- SbGaN2 [R3m, #160]: PBE softest optical mode frequency at q = 0 (negative if unstable) 59.33 cm⁻¹